We ran r2SCAN+U on NaO$_{3}$U (No. 161) and found that its absolute value of the spin moment μ$_{S}$ at the U site (SOC included) is 0.86 Bohr magnetons.
When In$_{3}$La$_{12}$Sn (No. 123) is calculated with r2SCAN meta-GGA, the principal component of the electric field gradient at the tin site is 0.07 ×10²¹ V/m² and the asymmetry parameter of the electric field gradient at Sn is 0.00.
When a W antisite on the Ca site (WCa) in Ca$_{3}$O$_{6}$W (No. 14) (Wyckoff position 2a (0, 0, 0)) is calculated with r2SCAN with HSE06 band edges, the number of unpaired spins in charge state +4 is 0.00, the number of unpaired spins in charge state +3 is 1, the number of unpaired spins in charge state +2 is 2, the number of unpaired spins in charge state +1 is 3, the number of unpaired spins in charge state 0 is 2 and the number of unpaired spins in charge state -1 is 1.
We ran r2SCAN meta-GGA on CaPt$_{2}$Sb$_{2}$ (No. 11) and found that its elastic constant C$_{44}$ is 22.8 GPa, its elastic constant C$_{55}$ is 15.2 GPa, its elastic constant C$_{66}$ is 17.9 GPa, its elastic constant C$_{15}$ is 14.0 GPa, its elastic constant C$_{25}$ is 1.6 GPa and its elastic constant C$_{35}$ is -0.4 GPa.
When Rb2HgF6 (Fm-3m) is calculated with DFT (PBEsol) (remark: doubtful: a missing or small moment may come from starting with too little spin, or none), the DOS near E$_{F}$ (about ±0.2 eV) is 0.991 states/eV per atom.
When InIrMgPt (No. 216) is calculated with r2SCAN meta-GGA, the n(In 5p) per atom summed over filled states is 2.5 and the band center ε_5p − E$_{F}$ of occupied In states is -4.38 eV.
We ran r2SCAN+U+rVV10 on Ca$_{3}$Cl$_{8}$V (No. 166) and found that its effective mass of electrons in the (001) plane is 2.0 m_0 and its electron effective mass m$_{e}$* along the c direction is 3.0 m_0.
We ran HSE12 on a (010)-oriented AsGa$_{4}$NP$_{2}$ surface (No. 8) (t$_{film}$ = 9.3 Å) and found that its E$_{vac}$ − E$_{CBM}$ is 3.83 eV.